First-principles data

Within r²SCAN+rVV10, Ga2MgNi (Cmcm, No. 63) is found to have a unit-cell volume of 241.3 Å³ and a number of atoms in the cell of 16. Al3CrO6 (R3, No. 146) was studied in r²SCAN+U, where its unit-cell volume (hexagonal axes) equals 264.6 Å³ and its number of formula units Z equals 3. Pt8GeSi7 (Cm) was studied in GGA-PBEsol, where its unit-cell volume (32 atoms) equals 486.2 Å³ and its volume per atom equals 15.19 Å³. LiCuF4 (P21/c) was studied in r²SCAN+rVV10, where its unit-cell volume equals 125.6 Å³, its number of formula units Z equals 2 and its volume per atom equals 10.47 Å³.